First-principles data

r²SCAN run on ordered Mg0.25Zn0.75O (Cm) finished: cell volume V = 379.3 Å³, number of atoms in the cell = 32
r²SCAN run on Y6PbSn (P4/mmm) finished: cell volume (8 atoms) = 229.3 Å³
GGA-PBEsol run on SrMg2Zr3N6 (C2/m) finished: volume of the conventional unit cell (24 atoms) = 301.0 Å³, volume per atom = 12.54 Å³
GGA-PBE run on cotunnite-type barium iodide finished: volume of the conventional unit cell = 527.9 Å³, number of formula units Z = 4
PBE+U run on Mn2Sn2O7 (Fd-3m) finished: cell volume V (Z = 8) = 1075 Å³
DFT-LDA run on SiGeO4 (P21) finished: volume of the unit cell = 164.5 Å³, number of formula units Z = 2, volume per atom = 13.71 Å³
GGA-PBEsol run on Y3AuZn2AlGa2 (Amm2) finished: unit-cell volume = 351.6 Å³, number of formula units Z = 2
r²SCAN+rVV10 run on InGaSe3 (Cc) finished: volume of the unit cell (20 atoms) = 535.2 Å³
PET-OMAD-S+D3(BJ) (machine-learned potential) run on CCl4 (I-42m) finished: cell volume V (10 atoms) = 237.9 Å³, volume per atom = 23.79 Å³
DFT-LDA run on HgZnSSe (P3m1) finished: volume of the unit cell = 277.3 Å³, number of atoms in the cell = 12, volume per atom = 23.11 Å³
EAM (force field) run on FeCoNiAl (P4mm) finished: cell volume V = 49.14 Å³, number of atoms in the cell = 4
r²SCAN+rVV10 run on 1T-vanadium diselenide finished: unit cell volume (3 atoms) = 61.59 Å³
r²SCAN run on InAlO2 (Fd-3m) finished: unit cell volume = 508.5 Å³, number of formula units Z = 8, volume per atom = 15.89 Å³
PET-OMat-S+D3(BJ) (machine-learned potential) run on MgZnSe2 (Pna2_1) finished: cell volume V = 388.5 Å³, number of formula units Z = 4
mBEEF run on CrAg3 (I4/mmm) finished: volume of the unit cell (Z = 2) = 136.4 Å³
r²SCAN run on hcp Hf (P63/mmc) finished: unit cell volume (2 atoms) = 44.44 Å³